We ran r2SCAN+rVV10 on AgZnInSe3 (space group I-42d) and found that its volume of the unit cell (48 atoms) is 1236 Å³.

When ZrTe (space group P63mc) is calculated with SCAN, the volume of the conventional unit cell (4 atoms) is 112.8 Å³.

We ran MACE-MPA-0 (machine-learned potential) on Au3Ag2 (space group C2/m) and found that its unit-cell volume is 180.0 Å³, its number of formula units Z is 2 and its volume per atom is 18.00 Å³.

When RuAs3 (space group P-1) is calculated with SevenNet-l3i5 (machine-learned potential), the unit cell volume (Z = 4) is 298.4 Å³.

When RuNiGe2 (space group P4/mmm) is calculated with DFT (PBE), the cell volume is 54.07 Å³, the number of formula units Z is 1 and the volume per atom is 13.52 Å³.

We ran DFT (LDA) on Sc2VN3 (space group P-3m1) and found that its cell volume V is 59.07 Å³ and its number of atoms in the cell is 6.

When Ga2S3 (space group C222) is calculated with DFT (r2SCAN), the unit cell volume is 426.2 Å³ and the number of formula units Z is 4.

When LaPt2Zn4 (space group P42/mnm) is calculated with DFT (r2SCAN), the cell volume V is 246.0 Å³ and the number of formula units Z is 2.

When Eu3Sb4S9 (space group Pnma) is calculated with DFT (PBEsol), the conventional cell volume (64 atoms) is 1476 Å³.

We ran PET-MAD-S 1.6 (machine-learned potential) on Nb3WCN2 (space group Imm2) and found that its conventional cell volume (14 atoms) is 166.2 Å³.

We ran PET-OMat-S+D3(BJ) (machine-learned potential) on Cu2TeI2Br4 (space group P-1) and found that its cell volume V (Z = 1) is 267.5 Å³.

When PtSn4 (space group Ccce) is calculated with PET-OMAD-S (machine-learned potential), the volume of the unit cell (Z = 4) is 468.2 Å³ and the volume per atom is 23.41 Å³.

We ran DFT (r2SCAN) on TaC (space group P63/mmc) and found that its unit-cell volume is 135.4 Å³ and its number of atoms in the cell is 12.

We ran r2SCAN+rVV10 on LaB3O6 (space group C2/c) and found that its unit cell volume (40 atoms) is 417.6 Å³.

We ran DFT (r2SCAN) on ZnCd4SSe4 (space group Imm2) and found that its volume of the unit cell is 535.9 Å³ and its number of formula units Z is 2.

We ran DFT (r2SCAN) on Li2CuBrCl2 (space group Cmc21) and found that its volume of the conventional unit cell is 511.2 Å³ and its number of atoms in the cell is 24.

When CaIrF6 (space group C2/m) is calculated with r2SCAN+rVV10, the unit-cell volume (Z = 2) is 212.3 Å³.

When Mg4ZnS4Se (space group R3m) is calculated with DFT (PBEsol), the volume of the unit cell (hexagonal axes) is 676.3 Å³ and the number of formula units Z is 3.

We ran DFT (r2SCAN) on NaLiNpS3 (space group P21/m) and found that its cell volume is 262.6 Å³ and its number of atoms in the cell is 12.

We ran vdW-DF2 on anatase-type ZrO2 and found that its volume of the conventional unit cell is 183.3 Å³ and its number of formula units Z is 4.

We ran GFN1-xTB (tight binding) on AlB3N4 (space group Pmm2) (remark: doubtful: it relaxed to a cell whose proportions differ from the given one's by over 8%) and found that its cell volume V is 92.15 Å³, its number of atoms in the cell is 8 and its volume per atom is 11.52 Å³.

We ran PET-OMat-S (machine-learned potential) on Sc2MoO6 (space group I-42m) and found that its unit cell volume (Z = 2) is 223.4 Å³.

We ran DFT (PBE) on AlPt2 (space group I4/mmm) and found that its unit cell volume is 89.54 Å³ and its number of atoms in the cell is 6.

We ran DFT (PBE) on Na3SeS2 (space group P4/mmm) and found that its volume of the unit cell is 120.2 Å³, its number of formula units Z is 1 and its volume per atom is 20.04 Å³.